- SbTe (0001) in P-3m1: r2SCAN+rVV10 specific surface energy 0.2 J/m²
- TiNb2Ga4 (101) in I4/mmm, d_slab = 12.6 Å: r2SCAN meta-GGA specific surface energy 1.6 J/m²
- LaZnSbS (10-11) in R-3m, Zn termination above Sb and S: r2SCAN+rVV10 specific surface energy 0.8 J/m²
- CsAuTe in Pmma, (001) surface: r2SCAN meta-GGA specific surface energy 0.1 J/m²
- Y4Rh3PtSbTe3 (11-20) in R3m: r2SCAN+rVV10 specific surface energy 1.5 J/m²
- Zr2AuB2 in Cmmm, (110) surface, 6.1 Å film: optB88-vdW (remark: doubtful: it includes the strain energy of another functional's geometry) specific surface energy 2.7 J/m²
- MgCr2O4 in Fd-3m, (331) surface: r2SCAN+U specific surface energy 2.3 J/m²
- W2BeB (111) in Amm2: r2SCAN meta-GGA specific surface energy 3.2 J/m²
- TiIr (110) in Pm-3m, TiIr termination above TiIr: r2SCAN meta-GGA specific surface energy 1.5 J/m²
- HfTe (110) in I41md: r2SCAN meta-GGA specific surface energy 1.1 J/m²
- Be2HgZn3S6 (100) in C2, d_slab = 11.1 Å: DFT (PBEsol) specific surface energy 0.6 J/m²
- LuScVFe3 (10-12) in P63mc: r2SCAN meta-GGA specific surface energy 2.0 J/m²
- PrNdW2N6 (11-2) in Pc: r2SCAN meta-GGA (remark: may be polar) specific surface energy 1.6 J/m²
- BaLa2PdO5 (111) in P4/mbm: r2SCAN meta-GGA (remark: may be polar) specific surface energy 1.3 J/m²
- protactinium(IV) chloride (101) in I41/amd, Cl termination above Cl and 2 Cl: r2SCAN+rVV10 specific surface energy 0.2 J/m²
- TaNbB (061) in Cmcm: r2SCAN+rVV10 specific surface energy 3.5 J/m²
- SrZnAsF (100) in P4/nmm, d_slab = 6.1 Å: HSE06 hybrid DFT specific surface energy 0.8 J/m²
- La3CBi (011) in Pnma: r2SCAN meta-GGA specific surface energy 0.7 J/m²
- Ti5Si (100) in Cmmm, d_slab = 3.9 Å: BEEF-vdW (remark: doubtful: it includes the strain energy of another functional's geometry) specific surface energy 1.7 J/m²
- PtTe (0001) in P63mc: r2SCAN+D4 specific surface energy 0.2 J/m²
- ZrTiMo (013) in Imma: r2SCAN meta-GGA specific surface energy 2.2 J/m²
- HgNiO3 in R-3c, (01-12) surface: r2SCAN meta-GGA specific surface energy 0.7 J/m²
- HgBeTe2 (106) in I-42d: r2SCAN+rVV10 specific surface energy 0.4 J/m²
- Nb3Ni2 (110) in I4/mmm, d_slab = 9.0 Å: OFR2 (remark: doubtful: it includes the strain energy of another functional's geometry) specific surface energy 2.2 J/m²